First-principles data

We ran PET-OMat-S (machine-learned potential) on paramontroseite VO2 (under +1.8% shear between [001] and [100]) (remark: doubtful: it relaxed to a cell whose proportions differ from the given one's by over 8%) and found that its lowest Γ-point phonon frequency excluding acoustic modes (imaginary reported as negative) is 74.57 1/cm.
We ran r²SCAN+rVV10 on CaLa2YSe4 (space group P2/m) and found that its worst-axis resistivity scaling figure of merit ρ0 × λ is 20.0 ×10⁻¹⁶ Ω m².
When ScTi4Se8 (space group C2) is calculated with r²SCAN, the E_form is -1.45 eV/atom.
When the Zn_i defect in hexagonal ZnTe (space group P6_3mc) is calculated with r²SCAN+rVV10 with HSE06 band edges, the emission FWHM at 300 K for electron capture in charge state +1 is 0.22 eV.
We ran r²SCAN on Y2PdGa12 (space group P4/nbm) and found that its first-neighbor distance r(Ga–Ga) is 2.41 angstrom, its distance between the nearest palladium and gallium atoms is 2.54 angstrom and its distance between the nearest yttrium and gallium atoms is 3.14 angstrom.
When C15H17N3 (space group P-1) is calculated with r²SCAN+rVV10, the distance to the convex hull is 191 meV/atom, the cohesive energy of the solid is 4.86 eV/atom and the mass per unit volume is 1.30 g cm⁻³.
We ran r²SCAN on W2Si (space group I4/mcm) and found that its E_form is -0.14 eV/atom.
We ran r²SCAN on Li4Al3Ge3O12Br sodalite and found that its average Bader charge of Li is 0.91 e, its average Bader charge of Al is 2.57 e, its average Bader charge of Ge is 2.49 e, its average Bader charge of O is -1.50 e and its average Bader charge of Br is -0.88 e.
When SrIrPtAl2 (space group P4/nmm) is calculated with r²SCAN, the optical reflectivity R at 450 nm is 58 %, the optical reflectivity R at 550 nm is 61 %, the optical reflectivity R at 633 nm is 62 % and the optical reflectivity R at 650 nm is 62 %.
When PtCl2Br2 (space group P2/m) is calculated with rVV10, the average volume per atom is 24.7 A^3/atom.
We ran LDA on TiTe (space group Pnma) and found that its DOS near EF (about ±0.4 eV) is 0.754 states/eV per atom.
We ran r²SCAN+rVV10 on CsHgCl3 (space group P32) and found that its distance between the nearest mercury and chlorine atoms is 2.42 angstrom and its distance between the nearest cesium and chlorine atoms is 3.53 angstrom.
We ran r²SCAN on Au2B (space group Pnnm) and found that its E_form is 0.51 eV/atom.
When the (100) surface plane of Sr2CeO4 (space group Pbam) (outermost layer O, subsurface O and Sr) is calculated with r²SCAN, the surface energy per unit area is 1.22 J m⁻².
When Mo2As (space group P4/nmm) is calculated with r²SCAN, the transport spin polarization (negative if minority spins dominate) is 0.00 %, the min. plasma freq. over all directions is 0.67 eV, the highest Drude plasma frequency along any direction is 2.98 eV, the ρ × λ is 31.6 10⁻¹⁶ Ω m², the resistivity–mean free path product along the most favorable axis is 21.9 10⁻¹⁶ Ω m² and the ρ × λ (worst-case axis) is 279.9 10⁻¹⁶ Ω m².
When mitrofanovite Pt3Te4 (space group R-3m) (at a temperature of 600 K) is calculated with r²SCAN+rVV10, the median vg (heat carriers, highest-κ direction) is 1.4 km/s and the τ_median of heat carriers along the axis of largest κ is 12 ps.
When hole carriers in hexagonal Rb3Bi (space group P6_3/mmc) is calculated with r²SCAN + SOC (remark: The undoped crystal's own electrons and holes change the coefficient by 10 μV/K or more up to 10²⁰ per cm³ at 300 K, up to 10²¹ at 600 K and up to 10²¹ at 900 K, and the second set's often at heavier doping and lower temperature too. Those values, of which some even have their sign reversed, hang on the overlap, and on giving electrons and holes the same relaxation time. r2SCAN can close a real gap. HSE06 gives these bands no gap), the thermopower S with 1e+18 carriers/cm³ at 300 K is -50 uV/K, the thermopower S with 1e+19 carriers/cm³ at 300 K is -33 uV/K, the thermopower S with 1e+20 carriers/cm³ at 300 K is 126 uV/K and the thermopower S with 1e+21 carriers/cm³ at 300 K is 149 uV/K.
When As4Se2S3 (space group C2/c) is calculated with r²SCAN+rVV10, the E_form is -0.06 eV/atom.
When VMoCo6 (space group P-6m2) is calculated with r²SCAN, the interband part of Im ε(ω) at a photon energy of 0.5 eV is 51, the interband part of Im ε(ω) at a photon energy of 0.75 eV is 46, the interband part of Im ε(ω) at a photon energy of 1 eV is 53, the interband part of Im ε(ω) at a photon energy of 1.25 eV is 55, the interband part of Im ε(ω) at a photon energy of 1.5 eV is 61 and the interband part of Im ε(ω) at a photon energy of 2 eV is 62.
When SrVTeO6 (space group P312) (at a temperature of 300 K) is calculated with r²SCAN, the 100 × F_cubic/F_harmonic at classical thermal displacements is 15, the Γ_4ph as a percentage of Γ_total for heat-carrying phonons is 4 and the Wigner coherence term as a percentage of total κL is 10.
When Ag2CdSiTe3S (space group Cm) is calculated with r²SCAN+rVV10, the stiffness coefficient c46 is -0.6 GPa.
We ran r²SCAN on HfAuZn2 (space group P4/mmm) and found that its unscreened Drude plasma energy is 6.35 eV, its smallest eigenvalue of the unscreened plasma frequency tensor is 4.71 eV, its lowest volume plasmon energy Ep is 14.13 eV, its LSPR quality factor −ε′/ε″ (λ = 633 nm) is 0.81, its solar absorptivity of the opaque material is 36 % and its daylight transmittance of a 10 nm film is 45 %.
We ran r²SCAN on Ca11AlAs9 (space group Iba2) and found that its Al-site Vzz is -0.92 ×10²¹ V/m², its ηQ(Al) is 0.78, its absolute value of the nuclear quadrupole coupling constant of aluminum is 3.25 MHz and its highest Al NQR frequency is 0.891 MHz.
We ran r²SCAN on Sr2LaSbO6 (space group R-3) and found that its centroid of the Sr-projected phonon DOS is 122 1/cm, its centroid of the La-projected phonon DOS is 150 1/cm, its centroid of the Sb-projected phonon DOS is 243 1/cm and its centroid of the O-projected phonon DOS is 378 1/cm.
When CaLaMnNbO6 (space group Pc) is calculated with r²SCAN+U and HSE06, the εs is 32.6.
We ran r²SCAN on H3P7O9 (space group P-1) and found that its E_form is -1.44 eV/atom.
When the Va_F defect in BaSb2F12 (space group P-1) (Wyckoff position 2i (0.46, 0.78, 0.09)) is calculated with HSE (remark: further charges may be stable), the transition level ε(+1/0) measured from the VBM is 5.04 eV, the transition level ε(+1/0) measured down from the CBM is 2.34 eV, the transition level ε(0/−1) measured from the VBM is 5.52 eV and the transition level ε(0/−1) measured down from the CBM is 1.87 eV.
We ran LDA on ScZrV2Bi2 (space group I4mm) and found that its calculated energy gap is 0.00 eV.
We ran r²SCAN on SrZnPF (space group P4/nmm) and found that its stiffness coefficient c11 is 144 GPa, its stiffness coefficient c12 is 26.1 GPa, its stiffness coefficient c13 is 40.0 GPa, its stiffness coefficient c33 is 95.1 GPa, its stiffness coefficient c44 is 38.1 GPa and its stiffness coefficient c66 is 28.4 GPa.
We ran r²SCAN on Sc2MgAu2 (space group P4/mbm) and found that its real relative permittivity (n² − k²) at 633 nm is -5.3 and its Im(ε) at 633 nm is 16.
When the O_i defect in La2Pd2O5 (space group P4_2/m) is calculated with r²SCAN with HSE06 band edges (remark: further charges may be stable), the transition level ε(0/−1) measured from the VBM is 1.83 eV, the transition level ε(0/−1) measured down from the CBM is 1.05 eV, the transition level ε(−1/−2) measured from the VBM is 2.60 eV and the transition level ε(−1/−2) measured down from the CBM is 0.27 eV.
When the Li_Mg defect in MgZn7O8 (space group P3m1) (growth conditions most conducive to defect formation) is calculated with r²SCAN with HSE06 band edges (remark: further charges may be stable), the defect formation enthalpy with the Fermi energy at midgap is 0.66 eV.